Calculated properties

When Mg3HfAu4 (P4/mmm) is calculated with r2SCAN, the nearest neighbours (Mg–Au) is 2.82 Å and the nearest neighbours (Hf–Au) is 2.92 Å.

We ran r2SCAN on LaPdSnGe (Cmcm) and found that its nearest neighbours (Pd–Ge) is 2.53 Å, its nearest neighbours (Pd–Sn) is 2.62 Å and its nearest neighbours (La–Ge) is 3.25 Å.

When NbP3O9 (Cc) is calculated with r2SCAN, the nearest neighbours (P–O) is 1.48 Å and the nearest neighbours (Nb–O) is 2.11 Å.

We ran r2SCAN on BaRuPoO6 (P312) and found that its nearest neighbours (Ru–O) is 1.95 Å, its nearest neighbours (Po–O) is 2.14 Å and its nearest neighbours (Ba–O) is 2.70 Å.

We ran r2SCAN on ScNi4Ga8 (I4/mmm) and found that its nearest neighbours (Ni–Ga) is 2.47 Å and its nearest neighbours (Sc–Ga) is 2.83 Å.

When HfFePt2 (P4/mmm) is calculated with r2SCAN, the nearest neighbours (Fe–Pt) is 2.79 Å and the nearest neighbours (Hf–Pt) is 2.79 Å.

We ran r2SCAN on Pt2RhGa (Fmmm) and found that its nearest neighbours (Rh–Ga) is 2.49 Å and its nearest neighbours (Pt–Ga) is 2.53 Å.

We ran r2SCAN on HgAuO2 (P-1) and found that its nearest neighbours (Au–O) is 2.00 Å and its nearest neighbours (Hg–O) is 2.12 Å.

We ran r2SCAN+rVV10 on C20H18N2O6 (P-1) and found that its nearest neighbours (C–H) is 1.08 Å, its nearest neighbours (C–O) is 1.20 Å, its nearest neighbours (C–C) is 1.38 Å and its nearest neighbours (C–N) is 1.38 Å.

We ran r2SCAN on Sc4RhPd2 (Cmmm) and found that its nearest neighbours (Sc–Pd) is 2.78 Å and its nearest neighbours (Sc–Rh) is 2.80 Å.

When KTiSnCl6 (C2/c) is calculated with r2SCAN+U+rVV10, the nearest neighbours (Ti–Cl) is 2.42 Å, the nearest neighbours (Sn–Cl) is 2.76 Å and the nearest neighbours (K–Cl) is 3.07 Å.

When HfFe5P3 (P21/m) is calculated with r2SCAN, the nearest neighbours (Fe–P) is 2.12 Å and the nearest neighbours (Hf–P) is 2.72 Å.

When La2Ru2Ir3B4 (Fmmm) is calculated with r2SCAN, the nearest neighbours (Ir–B) is 2.15 Å, the nearest neighbours (Ru–B) is 2.19 Å and the nearest neighbours (La–Ir) is 3.12 Å.

When SrScAu2 (Fm-3m) is calculated with r2SCAN, the nearest neighbours (Sc–Au) is 3.11 Å and the nearest neighbours (Sr–Au) is 3.11 Å.

We ran r2SCAN+U on KCoSnO4 (P2/m) and found that its nearest neighbours (Co–O) is 1.93 Å, its nearest neighbours (Sn–O) is 2.07 Å and its nearest neighbours (K–O) is 2.70 Å.

We ran r2SCAN on CaPd3 (I4/mmm) and found that its nearest neighbours (Ca–Pd) is 2.87 Å and its nearest neighbours (Pd–Pd) is 2.88 Å.